Computed values

defect chalcopyrite HgGa2Se4 (space group I-4) by r2SCAN and r2SCAN+rVV10 (remark: signs depend on the cell's orientation) → ions' part of the Pockels coefficient (r41) -2.03 pm/V, ions' part of the Pockels coefficient (r63) -1.13 pm/V, ions' part of the Pockels coefficient (r51) 0.07 pm/V, ions' part of the Pockels coefficient (r13) -0.01 pm/V
rhombohedral Cu3TaTeS3 (space group R3m, #160) by r2SCAN (remark: signs depend on the cell's orientation) → ions' part of the Pockels coefficient (r33) 0.02 pm/V, ions' part of the Pockels coefficient (r13) -0.09 pm/V, ions' part of the Pockels coefficient (r51) -0.30 pm/V, ions' part of the Pockels coefficient (r22) -0.05 pm/V
La6MgSn2S14 (space group P3) by r2SCAN (remark: signs depend on the cell's orientation) → ions' part of the Pockels coefficient (r33) 1.62 pm/V, ions' part of the Pockels coefficient (r13) -1.37 pm/V, ions' part of the Pockels coefficient (r51) -0.15 pm/V, ions' part of the Pockels coefficient (r41) 0.12 pm/V, ions' part of the Pockels coefficient (r22) -0.03 pm/V, ions' part of the Pockels coefficient (r11) 0.01 pm/V